Simulation summary

Li₂CuO₂ in Immm was studied in r2SCAN, where its Li–O nearest-neighbor distance equals 1.93 Å and its Cu–O nearest-neighbor distance equals 1.95 Å.
Hf₄ZnGa₃ in Pmm2 was studied in r2SCAN, where its Zn–Ga nearest-neighbor distance equals 2.48 Å, its d_NN(Ga–Ga) equals 2.49 Å, its Hf–Ga nearest-neighbor distance equals 2.77 Å and its Hf–Zn nearest-neighbor distance equals 2.78 Å.
Sr₂In₃Sn in Cm was studied in r2SCAN, where its d_NN(In–In) equals 2.95 Å, its In–Sn nearest-neighbor distance equals 3.03 Å, its Sr–In nearest-neighbor distance equals 3.45 Å and its Sr–Sn nearest-neighbor distance equals 3.48 Å.
Na₂Cr₂PaS₆ in C2/m was studied in r2SCAN, where its Cr–S nearest-neighbor distance equals 2.46 Å, its Pa–S nearest-neighbor distance equals 2.66 Å and its Na–S nearest-neighbor distance equals 2.81 Å.
Within r2SCAN, Mg₃WRh₄ in P4/mmm is found to have a Mg–Rh nearest-neighbor distance of 2.63 Å and a W–Rh nearest-neighbor distance of 2.68 Å.
Within r2SCAN, BaFeN₃ in Pmc2₁ is found to have a d_NN(N–N) of 1.17 Å, a Fe–N nearest-neighbor distance of 1.72 Å and a Ba–N nearest-neighbor distance of 2.94 Å.
Within r2SCAN+rVV10, CsPuSeS in R3m is found to have a Pu–S nearest-neighbor distance of 2.83 Å, a Pu–Se nearest-neighbor distance of 2.94 Å and a Cs–Se nearest-neighbor distance of 3.54 Å.
Within r2SCAN, Ta₂NiB₂ in Immm is found to have a d_NN(B–B) of 1.85 Å, a Ni–B nearest-neighbor distance of 2.15 Å and a Ta–B nearest-neighbor distance of 2.39 Å.
Within r2SCAN, PtAu5Zn6 in Immm is found to have a Pt–Zn nearest-neighbor distance of 2.64 Å and an Au–Zn nearest-neighbor distance of 2.69 Å.
SrHgAs₂O₇ in P1̄ was studied in r2SCAN, where its As–O nearest-neighbor distance equals 1.66 Å, its Hg–O nearest-neighbor distance equals 2.28 Å and its Sr–O nearest-neighbor distance equals 2.52 Å.
Within r2SCAN, Hf₂ZrPd₄Sb₄ in I4̄2m is found to have a Hf–Pd nearest-neighbor distance of 2.69 Å, a Pd–Sb nearest-neighbor distance of 2.69 Å and a Zr–Pd nearest-neighbor distance of 2.70 Å.
Within r2SCAN+rVV10, C₆H₁₅Cl₃N₃P₃ in P1̄ is found to have a C–H nearest-neighbor distance of 1.09 Å, a C–N nearest-neighbor distance of 1.49 Å, a P–N nearest-neighbor distance of 1.68 Å and a P–Cl nearest-neighbor distance of 2.15 Å.